DFT results

crystal	space group	case	functional	result
ZnSiN2	R3m, no. 160	(11-20) plane strained biaxially by +1.5%	DFT (PBE)	volume 11 Å³/atom
AuAg2Pd	P-6m2, no. 187	-	DFT (PBEsol)	lowest optical phonon at the zone centre (negative if imaginary) 44.66 cm⁻¹; resistivity from phonons at 300 K (in the basal plane) 2.586 μΩ cm; resistivity from phonons at 300 K (along c) 3.200 μΩ cm; electron-phonon coupling constant λ 0.136; electrons' mean free path at 300 K 37.96 nm